Calculated properties

[r²SCAN] Zn4TeSe2S (space group I-42m): Kurtz–Perry effective second-harmonic generation coefficient dKP = 20.6 pm/V, maximum SHG coefficient d for parallel pump and harmonic polarizations = 28.1 pm/V, Miller coefficient = 0.118 pm/V